Crystal & Space group & Case & Functional & Remark & Result \\
\hline
CoNi3Pt12 & P4/mmm & - & r²SCAN & - & net spin moment 0.51 μ_B/atom \\
SrIr$_5$ & P6/mmm & - & r²SCAN & - & softest optical mode frequency at q = 0 (negative if unstable) -40.81 1/cm \\
Mg$_6$HfO$_8$ & Fm$\bar{3}$m & mobile electrons & HSE06+SOC & - & 300 K Seebeck coefficient when doped to 1e+18 carriers per cubic centimeter -365 uV/K; 300 K Seebeck coefficient when doped to 1e+19 carriers per cubic centimeter -179 uV/K; 300 K Seebeck coefficient when doped to 1e+20 carriers per cubic centimeter -52 uV/K \\
Li6NpO6 & R-3m & - & r²SCAN & - & energy above hull (E$_{hull}$) 0.0 meV/atom; E$_{coh}$ 4.87 eV atom⁻¹; density 4.24 g cm⁻³; ΔE$_f$ with SOC -2.518 eV atom⁻¹ \\
film of fcc Ni(111) on rhombohedral YOF(0001) & - & - & r2SCAN+rVV10 & - & closest atomic contact across the interface 2.24 Å; dipole-induced potential shift at the interface 1.12 eV \\
La2Mg4IrCu & Amm2 & - & r²SCAN & - & bare intraband plasma frequency ħω_p 2.94 eV; lowest principal unscreened plasma frequency 1.92 eV; lowest plasmon frequency 11.72 eV; plasmonic quality factor −ε$_1$/ε$_2$ at 633 nm 0.21; solar absorptivity of the opaque material 40 %; T$_{vis}$ of a 10 nm film 25 % \\
BaSrTe4 & P4/nbm & - & r2SCAN+rVV10 & - & u$_{rms}$ of Ba along c at 298 K 0.108 Å; rms thermal displacement of Ba atoms normal to the c axis at 298 K 0.122 Å; u$_{rms}$ of Sr along c at 298 K 0.111 Å; rms thermal displacement of Sr atoms normal to the c axis at 298 K 0.123 Å; u$_{rms}$ of Te along c at 298 K 0.126 Å; rms thermal displacement of Te atoms normal to the c axis at 298 K 0.122 Å \\
TaWPd$_6$ & Pmm2 & - & r²SCAN & - & ⟨q$_{Bader}$⟩(Ta) 1.63 e; ⟨q$_{Bader}$⟩(W) 1.11 e; ⟨q$_{Bader}$⟩(Pd) -0.46 e \\
Ca$_4$Zr$_4$O$_{11}$ & Amm2 & - & MACE-MPA-0 (machine-learned potential) & - & softest optical mode frequency at q = 0 (negative if unstable) 76.31 1/cm \\
Ba2SrPd4Sb3 & P-4m2 & - & r2SCAN+rVV10 & - & number of 5p electrons per barium atom in filled states 6.0; band center ε_5p − E$_F$ of occupied Ba states -13.69 eV; number of 4d electrons per palladium atom in filled states 9.5; band center ε_4d − E$_F$ of occupied Pd states -3.02 eV; number of 5s electrons per antimony atom in filled states 1.7; band center ε_5s − E$_F$ of occupied Sb states -9.62 eV \\
CsSnBi & P6$_3$mc & - & r2SCAN+rVV10 & - & energy separation between the two highest valence bands 0.62 eV \\
LuScN$_2$ & R$\bar{3}$m & - & r²SCAN & - & E$_{form}$ -2.10 eV atom⁻¹ \\
FrSbF$_6$ & R$\bar{3}$ & - & r2SCAN shifted to the HSE06 gap+SOC & - & refractive index perpendicular to the c axis at 589 nm 1.46; refractive index n in the crystallographic c direction at λ = 589 nm 1.47 \\
Pt$_4$NiGa & Cmmm & spin-restricted & r²SCAN & doubtful: it includes the strain energy of another functional's geometry & E − E(FM start) 120.5 meV per Ni atom \\
Mg$_2$IrSn (10$\bar{1}$0) surface & P6$_3$/mmc & - & r²SCAN & - & WF 4.05 eV \\
AgThNTe & P4/nmm & temperature: 600, bands: hse06, carriers: holes, doping: 19 & r2SCAN's bands fitted to HSE06's (with spin-orbit coupling) & - & SOC-included HSE06 gap of the input bands 1.71 eV \\
Y$_2$Mg$_3$UN$_6$ & C2/m & - & r2SCAN shifted to the HSE06 gap & - & computed optical absorption onset relative to E$_g$ 0.18 eV; threshold energy for direct absorption of 10 per micrometer 3.57 eV; coefficient of direct absorption for 589 nm light 0.00 per μm; maximum theoretical PV efficiency for a 0.5-micrometer-thick absorber (direct absorption only) 7.7 % \\
Cs3PdBr5 & P4/mbm & - & r2SCAN+rVV10 & - & E$_{form}$ -1.51 eV atom⁻¹ \\
IrCu$_2$ & P$\bar{3}$m1 & - & r²SCAN & - & V$_{zz}$ at the Cu nucleus -1.78 ×10²¹ V/m²; (V$_{xx}$ − V$_{yy}$)/V$_{zz}$ at the Cu site 0.00; magnitude of the Cu quadrupole coupling constant 9.47 MHz; highest ν$_{NQR}$(Cu) 4.73 MHz \\
β-molybdenum monoboride & - & - & r²SCAN & - & median phonon energy weighted by contribution to the resistivity at 77 K 24 meV \\
RbPbTlBr$_6$ & P312 & ε$_{biax}$ = +0.75% in the (11$\bar{2}$0) plane & r2SCAN+rVV10 & - & average volume per atom 38.6 Å3/atom \\
Fe$_2$PdO$_5$ & C2/c & T/K = 600 & r2SCAN+U & - & κ$_L$ along a 4.6 W m-1 K-1; lattice thermal conductivity along the b axis 5.0 W m-1 K-1; lattice thermal conductivity along [001] 5.3 W m-1 K-1 \\
HfZr$_3$ & Pmmn & - & r²SCAN & - & ε″ (interband, 3 eV) 17; ε″ (interband, 5 eV) 8.1 \\
AuSnBi & F-43m & - & rVV10 & - & E$_{form}$ -0.05 eV atom⁻¹ \\
La$_3$AlO$_6$ & Cmc2$_1$ & - & r²SCAN & - & computed E$_g$^dir 4.72 eV \\
IrBiS & Pca21 & - & PET-OMAD-S (machine-learned potential) & - & softest optical mode frequency at q = 0 (negative if unstable) 87.17 1/cm; average lattice thermal conductivity at room temperature 16.73 W m-1 K-1; κ$_l$,avg (300 K, no isotope scattering) 16.87 W m-1 K-1 \\
Sr$_3$Al$_2$TaO$_9$ & P$\bar{3}$m1 & - & r²SCAN & - & average atomic basin volume of strontium from Bader analysis 15.1 Å^3; average atomic basin volume of aluminum from Bader analysis 3.2 Å^3; average atomic basin volume of tantalum from Bader analysis 8.6 Å^3; average atomic basin volume of oxygen from Bader analysis 12.6 Å^3 \\
CaTi$_2$SnO$_6$ & Amm2 & T/K = 300 & r²SCAN & - & median v$_g$ (heat carriers, highest-κ direction) 2.5 km s⁻¹; κ-weighted median phonon lifetime for transport along the most conductive direction 5.6 ps \\
Ba$_2$Ag$_3$Te$_4$ & Cmce & - & r2SCAN+rVV10 & - & V$_{zz}$ at the Ba nucleus -2.75 ×10²¹ V/m²; (V$_{xx}$ − V$_{yy}$)/V$_{zz}$ at the Ba site 0.15; magnitude of the Ba quadrupole coupling constant 15.7 MHz; highest ν$_{NQR}$(Ba) 7.86 MHz \\
CaMn$_3$V$_4$O$_{12}$ & C2/m & - & r2SCAN+U & - & average volume per atom 10.2 Å3/atom \\
RbKPtP2 & Cmcm & - & r2SCAN+rVV10 & - & energy separation between the two highest valence bands 1.03 eV \\
Ba$_3$PTe & P2$_1$/m & - & r2SCAN+rVV10 & - & number of 5p electrons per barium atom in filled states 6.0; band center ε_5p − E$_F$ of occupied Ba states -14.16 eV; number of 3p electrons per phosphorus atom in filled states 5.0; band center ε_3p − E$_F$ of occupied P states -1.56 eV; number of 5s electrons per tellurium atom in filled states 1.9; band center ε_5s − E$_F$ of occupied Te states -11.16 eV \\